At the r2SCAN + spin-orbit coupling level, holes in Li3AlN2 [Ia-3] shows a Seebeck coefficient S at T = 900 K and doping concentration 1e+18 cm⁻³ of 839 uV/K, a Seebeck coefficient S at T = 900 K and doping concentration 1e+19 cm⁻³ of 641 uV/K, a Seebeck coefficient S at T = 900 K and doping concentration 1e+20 cm⁻³ of 443 uV/K and a Seebeck coefficient S at T = 900 K and doping concentration 1e+21 cm⁻³ of 245 uV/K.
According to HSE06 + spin-orbit coupling, holes in SrBr2 [Pnma, No. 62] has a Seebeck coefficient S at T = 900 K and doping concentration 1e+18 cm⁻³ of 784 uV/K, a Seebeck coefficient S at T = 900 K and doping concentration 1e+19 cm⁻³ of 586 uV/K, a Seebeck coefficient S at T = 900 K and doping concentration 1e+20 cm⁻³ of 388 uV/K and a Seebeck coefficient S at T = 900 K and doping concentration 1e+21 cm⁻³ of 194 uV/K.
At the r2SCAN + spin-orbit coupling level, electrons in RbAu3Se2 [P-3m1] shows a Seebeck coefficient S at T = 900 K and doping concentration 1e+18 cm⁻³ of -617 uV/K, a Seebeck coefficient S at T = 900 K and doping concentration 1e+19 cm⁻³ of -421 uV/K, a Seebeck coefficient S at T = 900 K and doping concentration 1e+20 cm⁻³ of -239 uV/K and a Seebeck coefficient S at T = 900 K and doping concentration 1e+21 cm⁻³ of -108 uV/K.
According to HSE06 + spin-orbit coupling, holes in Cu2O [Pn-3m] has a Seebeck coefficient S at T = 900 K and doping concentration 1e+18 cm⁻³ of 790 uV/K, a Seebeck coefficient S at T = 900 K and doping concentration 1e+19 cm⁻³ of 593 uV/K, a Seebeck coefficient S at T = 900 K and doping concentration 1e+20 cm⁻³ of 400 uV/K and a Seebeck coefficient S at T = 900 K and doping concentration 1e+21 cm⁻³ of 229 uV/K.
At the HSE06 + spin-orbit coupling level, electrons in InAlN2 [Pna21] shows a Seebeck coefficient S at T = 900 K and doping concentration 1e+18 cm⁻³ of -453 uV/K, a Seebeck coefficient S at T = 900 K and doping concentration 1e+19 cm⁻³ of -260 uV/K and a Seebeck coefficient S at T = 900 K and doping concentration 1e+20 cm⁻³ of -100 uV/K.
According to HSE06 + spin-orbit coupling, n-type carriers in LaMoN3 [C2/c, No. 15] has a Seebeck coefficient S at T = 900 K and doping concentration 1e+18 cm⁻³ of -777 uV/K, a Seebeck coefficient S at T = 900 K and doping concentration 1e+19 cm⁻³ of -579 uV/K, a Seebeck coefficient S at T = 900 K and doping concentration 1e+20 cm⁻³ of -381 uV/K and a Seebeck coefficient S at T = 900 K and doping concentration 1e+21 cm⁻³ of -186 uV/K.
According to HSE06 + spin-orbit coupling, n-type carriers in Bi8Te9 [R-3m, No. 166] has a Seebeck coefficient S at T = 900 K and doping concentration 1e+18 cm⁻³ of -41 uV/K, a Seebeck coefficient S at T = 900 K and doping concentration 1e+19 cm⁻³ of -43 uV/K and a Seebeck coefficient S at T = 900 K and doping concentration 1e+20 cm⁻³ of -65 uV/K.
According to HSE06 + spin-orbit coupling, n-type carriers in C40 MoSi2 has a Seebeck coefficient S at T = 900 K and doping concentration 1e+18 cm⁻³ of -3 uV/K, a Seebeck coefficient S at T = 900 K and doping concentration 1e+19 cm⁻³ of -269 uV/K, a Seebeck coefficient S at T = 900 K and doping concentration 1e+20 cm⁻³ of -256 uV/K and a Seebeck coefficient S at T = 900 K and doping concentration 1e+21 cm⁻³ of -122 uV/K.
At the r2SCAN + spin-orbit coupling level, holes in NbRhGe [F-43m, No. 216] (remark: The undoped crystal's own electrons and holes change the coefficient by 10 μV/K or more up to 10¹⁹ per cm³ at 900 K, and the second set's often at heavier doping and lower temperature too. Those values hang on the gap, and on giving electrons and holes the same relaxation time. HSE06 gives these bands a gap of 1.33 eV) shows a Seebeck coefficient S at T = 900 K and doping concentration 1e+18 cm⁻³ of 190 uV/K, a Seebeck coefficient S at T = 900 K and doping concentration 1e+19 cm⁻³ of 595 uV/K, a Seebeck coefficient S at T = 900 K and doping concentration 1e+20 cm⁻³ of 418 uV/K and a Seebeck coefficient S at T = 900 K and doping concentration 1e+21 cm⁻³ of 238 uV/K.
At the HSE06 + spin-orbit coupling level, electrons in Li6UO6 [R-3m] (remark: The electrons are so heavy that they may hop rather than move in bands, which the calculation assumes) shows a Seebeck coefficient S at T = 900 K and doping concentration 1e+18 cm⁻³ of -816 uV/K, a Seebeck coefficient S at T = 900 K and doping concentration 1e+19 cm⁻³ of -619 uV/K, a Seebeck coefficient S at T = 900 K and doping concentration 1e+20 cm⁻³ of -420 uV/K and a Seebeck coefficient S at T = 900 K and doping concentration 1e+21 cm⁻³ of -216 uV/K.
At the r2SCAN + spin-orbit coupling level, holes in As2SeS2 [R-3m, No. 166] (remark: The undoped crystal's own electrons and holes change the coefficient by 10 μV/K or more up to 10¹⁹ per cm³ at 900 K, and the second set's often at heavier doping and lower temperature too. Those values hang on the gap, and on giving electrons and holes the same relaxation time. r2SCAN usually makes a gap too narrow. HSE06 gives these bands a gap of 1.16 eV) shows a Seebeck coefficient S at T = 900 K and doping concentration 1e+19 cm⁻³ of 519 uV/K, a Seebeck coefficient S at T = 900 K and doping concentration 1e+20 cm⁻³ of 359 uV/K and a Seebeck coefficient S at T = 900 K and doping concentration 1e+21 cm⁻³ of 172 uV/K.
According to r2SCAN + spin-orbit coupling, n-type carriers in Ba2SnS4 [P2_1/c, No. 14] has a Seebeck coefficient S at T = 900 K and doping concentration 1e+18 cm⁻³ of -581 uV/K, a Seebeck coefficient S at T = 900 K and doping concentration 1e+19 cm⁻³ of -385 uV/K, a Seebeck coefficient S at T = 900 K and doping concentration 1e+20 cm⁻³ of -202 uV/K and a Seebeck coefficient S at T = 900 K and doping concentration 1e+21 cm⁻³ of -70 uV/K.
At the HSE06 + spin-orbit coupling level, n-type carriers in SrInAsO [P6_3mc, No. 186] shows a Seebeck coefficient S at T = 900 K and doping concentration 1e+18 cm⁻³ of -410 uV/K, a Seebeck coefficient S at T = 900 K and doping concentration 1e+19 cm⁻³ of -222 uV/K and a Seebeck coefficient S at T = 900 K and doping concentration 1e+20 cm⁻³ of -94 uV/K.
At the HSE06 + spin-orbit coupling level, n-type carriers in ordered Hg0.25Zn0.75S [Pmn2_1, No. 31] shows a Seebeck coefficient S at T = 900 K and doping concentration 1e+18 cm⁻³ of -428 uV/K, a Seebeck coefficient S at T = 900 K and doping concentration 1e+19 cm⁻³ of -236 uV/K and a Seebeck coefficient S at T = 900 K and doping concentration 1e+20 cm⁻³ of -86 uV/K.
At the HSE06 + spin-orbit coupling level, holes in Y4MgSe7 [Cm] shows a Seebeck coefficient S at T = 900 K and doping concentration 1e+18 cm⁻³ of 594 uV/K, a Seebeck coefficient S at T = 900 K and doping concentration 1e+19 cm⁻³ of 398 uV/K, a Seebeck coefficient S at T = 900 K and doping concentration 1e+20 cm⁻³ of 210 uV/K and a Seebeck coefficient S at T = 900 K and doping concentration 1e+21 cm⁻³ of 72 uV/K.
At the r2SCAN + spin-orbit coupling level, holes in Mg(NO3)2 [Pa-3, No. 205] (remark: The holes are so heavy that they may hop rather than move in bands, which the calculation assumes) shows a Seebeck coefficient S at T = 900 K and doping concentration 1e+18 cm⁻³ of 968 uV/K, a Seebeck coefficient S at T = 900 K and doping concentration 1e+19 cm⁻³ of 770 uV/K, a Seebeck coefficient S at T = 900 K and doping concentration 1e+20 cm⁻³ of 571 uV/K and a Seebeck coefficient S at T = 900 K and doping concentration 1e+21 cm⁻³ of 372 uV/K.